CrTi$_2$B$_6$ in P6/mmm
functional: DFT (r2SCAN)
formation energy per atom: -0.9 eV atom⁻¹

Nb$_2$AsP in R3m
functional: MACE-MPA-0 (machine-learned potential)
minimum optical phonon frequency ω$_{min}$ at the Γ point (imaginary modes negative): 126.9 1/cm

monoclinic vaterite (CaCO$_3$) in C2/c
functional: DFT (r2SCAN)
bulk modulus −V(∂P/∂V): 66.9 GPa
expt.: CaCO3 (calcite, R-3c): bulk modulus = 74 GPa

Rh$_2$Co in R$\bar{3}$m
functional: r2SCAN+DMFT at 600 K with a fixed double counting, paramagnetic
energy gap from paramagnetic DMFT: 0.0 eV

Pt$_2$MnMg in Pmmm, P = 1.5 GPa
functional: hybrid DFT (HSE06)
magnetization M: 0.0 μB/atom

ZnLiKTe$_2$ in I$\bar{4}$m2
functional: SOGGA
remark: doubtful
directionally averaged hole effective mass (harmonic mean): 0.610 mₑ

Ga$_2$HgLi$_8$ in R$\bar{3}$m
functional: DFT (r2SCAN)
mean Li Bader volume: 3.9 Å^3
mean Hg Bader volume: 54.9 Å^3
mean Ga Bader volume: 45.9 Å^3

V$_2$ZnO$_6$ in Pbcn, vanadium-site Mo
functional: r2SCAN with HSE06 band edges
remark: further charges may be stable
(+1/0) thermodynamic transition level above the valence band edge: 2.70 eV

Tc$_2$CoKO$_8$ in P$\bar{3}$
functional: r2SCAN+U
number of 3p electrons per potassium atom in filled states: 6.0
occupied K 3p band centre relative to E$_F$: -14.35 eV
number of 3d electrons per cobalt atom in filled states: 7.2
occupied Co 3d band centre relative to E$_F$: -4.13 eV
number of 4d electrons per technetium atom in filled states: 4.3
occupied Tc 4d band centre relative to E$_F$: -7.38 eV

C$_5$H$_{14}$Cl$_2$N$_2$O$_3$Pt in P$\bar{1}$
functional: r2SCAN+rVV10
number of 2p electrons per nitrogen atom in filled states: 3.3
nitrogen 2p band centre (filled states only, valence band top at zero): -6.90 eV
number of 1s electrons per hydrogen atom in filled states: 0.5
hydrogen 1s band centre (filled states only, valence band top at zero): -5.72 eV
number of 5d electrons per platinum atom in filled states: 8.5
platinum 5d band centre (filled states only, valence band top at zero): -1.84 eV

Np$_2$Fr$_2$S$_5$ in Cmce
functional: r2SCAN+rVV10
formation energy per atom: -1.7 eV atom⁻¹

V6CuPd in Pm-3
functional: DFT-PBEsol
minimum optical phonon frequency ω$_{min}$ at the Γ point (imaginary modes negative): 131.6 1/cm

CuCeRb$_2$Cl$_8$ in P$\bar{1}$
functional: r2SCAN+U+rVV10
Rb-site V$_{zz}$: -2.02 ×10²¹ V/m²
η of the EFG at Rb: 0.92
Rb quadrupolar coupling magnitude: 6.51 MHz
frequency of the uppermost Rb NQR line: 3.69 MHz
Cu-site V$_{zz}$: -12.2 ×10²¹ V/m²
η of the EFG at Cu: 0.08

β-NiS
functional: LAK
lattice constant a: 9.951 angstrom
c-axis length: 3.218 angstrom
expt.: a = 9.616, c = 3.152 Å (millerite, 298 K, X-ray diffraction)

SnGaSc$_2$ in P2$_1$/m
functional: DFT (r2SCAN)
average Sc Bader charge: 1.47 e
average Ga Bader charge: -1.42 e
average Sn Bader charge: -1.52 e

Bi$_4$SnLa$_2$ in I4/mmm
functional: r2SCAN+rVV10
worst-axis resistivity scaling figure of merit ρ$_0$ × λ: 26.1 ×10⁻¹⁶ Ω m²